DFT results

| crystal | symmetry | system | measured | method | remark | result |
|---|---|---|---|---|---|---|
| RaMnSbF | No. 129 | - | - | r2SCAN + spin-orbit coupling | - | magneto-crystalline anisotropy energy density K_MCA 0.65 MJ/m³; magnetocrystalline energy 0.42 meV per magnetic atom |
| HfRhIrSn | No. 119 | - | - | r2SCAN | - | electron occupation of the 5s subshell per tin atom 1.2; centre of gravity of the occupied Sn 5s states with respect to the Fermi energy -9.30 eV; electron occupation of the 5p subshell per tin atom 2.8; centre of gravity of the occupied Sn 5p states with respect to the Fermi energy -4.72 eV |
| Pt6Cu5Si | No. 65 | - | - | r2SCAN | - | Fermi-level density of states 0.34 per eV per atom |
| CsRbPtH4 | No. 119 | uniaxial strain ε = +2% along [100] | - | PET-OMAD-S (machine-learned potential) | - | energy relative to the unstrained structure 0.305 meV atom⁻¹; applied uniaxial stress (σ > 0 for tension) 0.226 GPa |
| Np3Se4 | No. 220 | uniaxial strain ε = +1.2% along [001] | - | LDA | - | density of electronic states g(E) within roughly 0.4 eV on either side of the Fermi level 2.716 states/eV per atom; degree of spin polarisation around EF 92.73 %; largest atomic spin magnetic moment 3.763 μB |
| phosphammite ((NH4)2HPO4) | - | - | - | r2SCAN+rVV10 | - | energy offset between the first and second valence bands 0.00 eV |
| LiNbO3-type ZnSnO3 | No. 161 | - | band gap 3.4 eV | r2SCAN | - | calculated minimum direct band gap 1.999 eV |
| bikitaite (Li2Al2Si4O11(OH)2·H2O) | No. 1 | - | - | r2SCAN | - | B0 50 GPa |
| SmAuAl | No. 62 | - | - | r2SCAN | - | superconducting energy gap in the absence of 4f moments 0.15 meV; spread in the superconducting gap Δ (no 4f moments) 23 %; λL (no 4f moments) 72 nm; superconducting coherence length without 4f magnetic moments 350 nm; electronic specific heat coefficient γ including electron-phonon enhancement 6.4 mJ/(K² mol of formula units); spin-summed density of states at the Fermi energy 0.59 per eV per atom |
| SrCa4Mg | No. 123 | - | - | r2SCAN | - | elastic stiffness constant C11 30.1 GPa; elastic stiffness constant C12 10.9 GPa; elastic stiffness constant C13 15.7 GPa; elastic stiffness constant C33 22.0 GPa; elastic stiffness constant C44 16.6 GPa; elastic stiffness constant C66 13.1 GPa |
| BaAuAl2 | R-3m | - | - | r2SCAN | - | perceptual lightness L* 67; a* (CIELAB colour) 6; CIE b* -2; C*ab 6 |
| Ga3BNSb3 | No. 38 | - | - | r2SCAN | - | lowest Γ-point phonon frequency excluding acoustic modes (imaginary reported as negative) 54.77 cm^-1 |
| La3AlSn3 | No. 12 | - | - | r2SCAN | - | (ρλ)_max (worst transport axis) 54.7 ×10⁻¹⁶ Ω m²; current spin polarization -1 % |
| Mg2CuGaSe4 | No. 40 | - | - | HSE06 | - | formation energy -0.98 eV atom⁻¹ |
| BiBr3 | C2/m | +1% biaxial strain in the (001) plane, other dimensions held | - | rVV10 | without LO-TO splitting | highest-frequency Γ mode without LO–TO splitting 156 cm^-1 |
| HfNb3Sn2C2 | P3m1 | - | - | r2SCAN | - | elastic stiffness constant C11 242 GPa; elastic stiffness constant C12 113 GPa; elastic stiffness constant C13 130 GPa; elastic stiffness constant C33 269 GPa; elastic stiffness constant C44 105 GPa; elastic stiffness constant C14 -2.7 GPa |